Simulation summary

Ba2TbSbO6 in Fm-3m, #225 by DFT (r2SCAN) (remark: 4f levels left out) → energy above the convex hull 0.0 meV/atom, calculated density 7.15 g/cm^3, spin-orbit-corrected formation energy per atom -2.942 eV atom⁻¹
protactinium(V) oxybromide (PaOBr3) in C2/m, #12 by r2SCAN+rVV10 → energy above the convex hull 0.0 meV/atom, E_coh 5.10 eV atom⁻¹, calculated density 5.62 g/cm^3, spin-orbit-corrected formation energy per atom -2.292 eV atom⁻¹
K2Sr2NpO6 in C2/m, #12 by DFT (r2SCAN) → energy above the convex hull 25 meV/atom, E_coh 5.23 eV atom⁻¹, calculated density 4.66 g/cm^3, spin-orbit-corrected formation energy per atom -2.832 eV atom⁻¹
Na2CaVO(PO4)2 in Pnma, #62 by r2SCAN+U → energy above the convex hull 0.0 meV/atom, calculated density 3.29 g/cm^3
Nb3O7Cl in Pnma, #62 by DFT (r2SCAN) → energy above the convex hull 0.0 meV/atom, E_coh 6.44 eV atom⁻¹, calculated density 4.31 g/cm^3
Mg2Ta2O7 in P-1, #2 by DFT (r2SCAN) → energy above the convex hull 41 meV/atom, E_coh 6.65 eV atom⁻¹, calculated density 6.27 g/cm^3, spin-orbit-corrected formation energy per atom -3.077 eV atom⁻¹
Cs4H4Te2O10·10H2O in P-1, #2 by DFT (r2SCAN) → energy above the convex hull 0.0 meV/atom, E_coh 3.61 eV atom⁻¹, calculated density 3.32 g/cm^3, spin-orbit-corrected formation energy per atom -1.206 eV atom⁻¹
RbAuPo in Pmma, #51 by r2SCAN+rVV10 → energy above the convex hull 0.0 meV/atom, E_coh 2.97 eV atom⁻¹, calculated density 7.34 g/cm^3, spin-orbit-corrected formation energy per atom -0.541 eV atom⁻¹